[HSE06] NdTeCl [No. 129], conduction-band electrons: absolute Seebeck coefficient S(T = 300 K) at doping level N = 1e+18 cm⁻³ = -372 uV/K, absolute Seebeck coefficient S(T = 300 K) at doping level N = 1e+19 cm⁻³ = -185 uV/K, absolute Seebeck coefficient S(T = 300 K) at doping level N = 1e+20 cm⁻³ = -54 uV/K
[r²SCAN+U] (110) VZrBa2O6 surface [No. 139], top layer ZrVO4, then Ba2O2, from the bulk band edges: E_vac − E_CBM = 4.38 eV
[r²SCAN] ZrIrPdGa [I-4m2]: Vzz(Ga) = 2.89 ×10²¹ V/m², asymmetry parameter of the electric field gradient at Ga = 0.00, absolute value of eQV_zz/h at the gallium nucleus = 11.9 MHz, highest ν_NQR(Ga) = 5.97 MHz
[r²SCAN] Sr2RhPt3Ge4 [P-4m2]: Ge 4p orbital occupancy per atom = 3.0, band center ε_4p − EF of occupied Ge states = -3.66 eV
[HSE06] monoclinic HfO2, sulfur dopant on an oxygen site neighboring a tungsten dopant on a hafnium site (SO–WHf) (remark: S_O–W_Hf(+6) may not be converged; the host may rearrange around S_O–W_Hf(+6); a level of S_O–W_Hf may be missing): (6+/4+) thermodynamic transition level above the valence band edge = 1.13 eV, (6+/4+) thermodynamic transition level below the conduction band edge = 4.55 eV
[r²SCAN] PdVZr2 [No. 123]: Re(ε) at 633 nm = -0.01, ε2 at 633 nm = 24
[r²SCAN + SOC] pyrochlore In2Si2O7, hole transport: highest power factor normalised by the relaxation time at 300 K = 29 ×10¹⁰ W/(m K² s), highest power factor normalised by the relaxation time at 600 K = 39 ×10¹⁰ W/(m K² s), highest power factor normalised by the relaxation time at 900 K = 39 ×10¹⁰ W/(m K² s)
[HSE06 + SOC] SnN2S2 [C2/m], holes: absolute Seebeck coefficient S(T = 300 K) at doping level N = 1e+18 cm⁻³ = 693 uV/K, absolute Seebeck coefficient S(T = 300 K) at doping level N = 1e+19 cm⁻³ = 495 uV/K, absolute Seebeck coefficient S(T = 300 K) at doping level N = 1e+20 cm⁻³ = 298 uV/K, absolute Seebeck coefficient S(T = 300 K) at doping level N = 1e+21 cm⁻³ = 110 uV/K